vdW-DF-C09 gives HgGe4S5 (I4/mmm) a cell volume V (20 atoms) of 397.4 Å³ and a volume per atom of 19.87 Å³.
PBE predicts that KSrCO3F (P-6m2) has a cell volume V of 116.1 Å³ and a number of atoms in the cell of 7.
HSE06 gives FeGa3 (P4_2/mnm) a cell volume V (16 atoms) of 247.4 Å³.
PBE predicts that GeSi5 (C2/m) has a cell volume V (Z = 4) of 501.7 Å³.
r²SCAN predicts that CsThAu4 (R3m) has a cell volume V (hexagonal axes, 18 atoms) of 551.9 Å³.
PBE+D3(BJ) gives W3MoTe7Se (Pm) a cell volume V of 286.1 Å³ and a number of formula units Z of 1.
PBEsol gives NbRhAl2 (P4/mmm) a cell volume V (Z = 1) of 58.96 Å³.
PBEsol gives Ca2Pb3Ge3 (P-4m2) a cell volume V of 193.4 Å³, a number of atoms in the cell of 8 and a volume per atom of 24.17 Å³.
r²SCAN gives ZnBe5O6 (P31m) a cell volume V (Z = 1) of 90.60 Å³.
r²SCAN gives ScNi4Sn (F-43m) a cell volume V of 319.2 Å³ and a number of atoms in the cell of 24.
PBEsol gives Ni5Ge2Si3 (P2/m) a cell volume V of 120.0 Å³ and a number of atoms in the cell of 10.
PET-OMat-S (machine-learned potential) predicts that NaKNiF4 (I4mm) has a cell volume V of 203.3 Å³ and a number of formula units Z of 2.
r²SCAN predicts that YPtP2 (I-4m2) has a cell volume V of 148.5 Å³ and a number of atoms in the cell of 8.
r²SCAN predicts that GdAlO2 (P-3) has a cell volume V of 898.6 Å³, a number of formula units Z of 18 and a volume per atom of 12.48 Å³.
PET-MAD-S 1.6+D3(BJ) (machine-learned potential) gives C6H4S4 (P2_1/c) a cell volume V of 741.5 Å³ and a number of atoms in the cell of 56.
r²SCAN+U gives NaU2O6 (R3) a cell volume V (hexagonal axes) of 420.7 Å³ and a number of atoms in the cell of 27.
r²SCAN predicts that CaN2 (I4/mmm) has a cell volume V (Z = 2) of 75.89 Å³.
r²SCAN+U gives Mn7SbO8(AsO4) (Imma) a cell volume V of 1026 Å³ and a number of formula units Z of 4.
SevenNet-0 (machine-learned potential) gives Mn2NiCuBi2 (P-4m2) a cell volume V (Z = 1) of 119.4 Å³.
r²SCAN-L gives Sc2HfTe4 (Cmmm) a cell volume V of 391.9 Å³ and a number of atoms in the cell of 14.
r²SCAN+rVV10 gives Ba2AuInO5 (P4/mmm) a cell volume V of 141.0 Å³ and a number of atoms in the cell of 9.
PBE gives MoGeSi (I4mm) a cell volume V (6 atoms) of 86.82 Å³.
MACE-MPA-0 (machine-learned potential) gives Sr2HgCrS4 (P4/mmm) a cell volume V of 231.9 Å³ and a number of formula units Z of 1.
r²SCAN+U predicts that LiV(HPO4)2 (P21212) has a cell volume V (28 atoms) of 281.1 Å³.
PBE gives Nb9Ru4Os3 (Pm-3m) a cell volume V of 260.2 Å³, a number of formula units Z of 1 and a volume per atom of 16.26 Å³.
r²SCAN predicts that NaGa4 (I4/mmm) has a cell volume V (10 atoms) of 195.2 Å³.
PBEsol gives In2AlGaSe4 (C2) a cell volume V (16 atoms) of 437.8 Å³.
PBE predicts that cubic SrHfO3 (Pm-3m) has a cell volume V of 70.10 Å³ and a number of formula units Z of 1.
r²SCAN gives InAuAs2 (C2/m) a cell volume V of 178.8 Å³ and a number of formula units Z of 2.
SevenNet-0 (machine-learned potential) gives GdCuOSe (P4/nmm) a cell volume V (8 atoms) of 135.9 Å³.
PET-OMat-S (machine-learned potential) gives MgHg2Be2Te5 (I-4m2) a cell volume V of 603.7 Å³, a number of formula units Z of 2 and a volume per atom of 30.19 Å³.
r²SCAN predicts that Ba4In3Al (Pmm2) has a cell volume V of 325.1 Å³ and a number of atoms in the cell of 8.